Calculated properties

crystal & space group & system & method & remark & result & lab value \\
\hline
F$_{22}$O$_{2}$SrZr$_{6}$ & No. 186 & - & r²SCAN & - & average QTAIM atomic volume of Sr 18.1 Å3; average QTAIM atomic volume of Zr 9.2 Å3; average QTAIM atomic volume of O 12.9 Å3; average QTAIM atomic volume of F 12.0 Å3 & - \\
Ti-Mn-Co compound Ti$_{2}$MnCo$_{3}$ & No. 194 & - & r²SCAN & - & Curie temperature 726 K; mean-field ordering temperature 973 K; Curie–Weiss θ 917 K; bandwidth of spin-wave excitations 806 meV & - \\
Ta-W-Pt compound TaW$_{2}$Pt & No. 225 & - & HSE & - & calculated band gap 0.0 eV & - \\
AgFMoO$_{3}$ & No. 11 & mobile holes (h⁺) & r²SCAN + SOC & - & Seebeck coefficient S at T = 900 K and doping concentration 1e+18 cm⁻³ 863 μV/K; Seebeck coefficient S at T = 900 K and doping concentration 1e+19 cm⁻³ 665 μV/K; Seebeck coefficient S at T = 900 K and doping concentration 1e+20 cm⁻³ 466 μV/K; Seebeck coefficient S at T = 900 K and doping concentration 1e+21 cm⁻³ 268 μV/K & - \\
CdHg4STe4 & Imm2 & on the lattice of MgHg4STe4 & PET-MAD-S 1.6 (machine-learned potential) & - & lowest optical-branch frequency at the BZ center (negative for an imaginary mode) 16.50 cm⁻¹ & - \\
Br$_{2}$HoSe$_{2}$Y & No. 25 & - & r²SCAN+rVV10 & 4f levels left out & energy above the convex hull 0.0 meV/atom; ρ 5.22 g/cc & - \\
Ti-Mn-Cu compound Ti$_{5}$Mn$_{4}$Cu & No. 123 & - & r²SCAN & the magnetic order is undecided & maximum local magnetic moment 2.33 Bohr magnetons; spontaneous magnetization 0.00 T; modulus of the electron spin polarization P(E$_{F}$) 0.00 %; E(lowest non-FM order) − E(FM) -3 meV per magnetic atom & - \\
IrF3 & R-3c & O on F's site & r²SCAN with HSE06 band edges & - & zero-phonon line energy E$_{ZPL}$ for capture of a hole by the defect with charge -1 2.37 eV; reorganisation energy λ for hole capture by a centre of charge -1 0.15 eV; PL peak position for radiative hole capture by the -1 charge state 2.22 eV; luminescence band width at room temperature for capture of a hole by the defect with charge -1 0.21 eV & - \\
Hf-Fe-In compound Hf$_{5}$Fe$_{4}$In & No. 123 & - & r²SCAN + SOC & - & orbital moment of In for a-axis magnetisation -0.002 Bohr magnetons & - \\
barium manganese gold antimonide (Ba$_{2}$MnAu$_{3}$Sb$_{4}$) & No. 115 & - & r²SCAN+rVV10 & - & logarithmic derivative of the magnetic moment with respect to volume 0.28; incompressibility K 67.2 GPa & - \\
AgBrCl$_{6}$Mo & No. 1 & - & r²SCAN+rVV10 & - & m*$_{DOS}$,h 3.1 mₑ; effective density of states in the valence band at room temperature 1.3e+20 per cm³; energy separation ΔE to the next valence band 0.21 eV & - \\
Ba-Pt compound Ba$_{2}$Pt$_{3}$ & - & (110) thin film, about 7 Å thick & LDA & - & workfunction 3.3 eV & - \\
CoSb3 & Im-3 & - & r²SCAN+rVV10 & - & ρ 7.66 g/cc; E$_{compound}$ − E$_{competing}$ phases -67 meV/atom; E$_{coh}$ 3.47 eV atom⁻¹ & density 7.64 g/cm³ (skutterudite) \\
Zr2Se & Pnnm & (010) surface & r²SCAN+rVV10 & - & workfunction 3.6 eV & - \\
Na$_{2}$O$_{21}$P$_{6}$Ta$_{2}$ & No. 176 & - & r²SCAN & - & position of the strongest infrared absorption band 949 cm⁻¹; maximum IR mode intensity 13841 km/mol; total IR intensity 34105 km/mol; max. polar LO freq. 1319 cm⁻¹ & - \\
TiFeNi2 & I4/mmm & on the lattice of TiFePt2 & r²SCAN & doubtful & C$_{12}$ 46.27 GPa; C$_{13}$ 38.66 GPa; C$_{33}$ 142.2 GPa; C$_{44}$ 57.88 GPa; maximum spin magnetic moment on a single atom 3.016 Bohr magnetons; Poisson's ratio (Voigt–Reuss–Hill average) 0.214 & - \\